First-principles data

In the lab, LiF (Fm-3m) shows an electronic permittivity of 1.92 (square of refractive index) and a refractive index of 1.392 (single crystal, visible). Within DFT-r2SCAN, lithium fluoride is found to have an electronic permittivity of 1.99, an ionic permittivity of 6.52, a refractive index of 1.41, a birefringence of 0.000, a reflectance below the gap of 0.029 and an electronic polarisability of 0.94 Å³ per formula unit.
Within PBEsol+U, on the structure from r²SCAN+U, InFe₂CuSe₄ [I4̄2m] is found to have an electronic permittivity of 9.65.